DFT results

Q: What does r²SCAN give for La₅PdAu₂ [Pbam, No. 55]?
A: The interband imaginary permittivity ε″ at 3 eV is 7.4 and the interband imaginary permittivity ε″ at 5 eV is 6.2.

Q: What does r²SCAN+rVV10 give for Sr₂YbS₃ [P3̄m1, No. 164]?
A: The Sr-4d N(EF) per eV per Sr atom is 0.018, the Yb-5d N(EF) per eV per Yb atom is 0.018, the Yb-4f N(EF) per eV per Yb atom is 2.42 and the S-3p N(EF) per eV per S atom is 0.007.

Task: estimate the r²SCAN result for MoPd2Au [R3m].
Answer: L* (CIELAB colour) 80, colour parameter a* 0.00, yellowness (b*) 1 and metric chroma C*ab 1

Task: estimate the HSE06 result for SrZrF₆ [R3̄m, No. 166].
Answer: calculated min. direct gap 8.61 eV and calculated energy gap including spin-orbit interaction 8.60 eV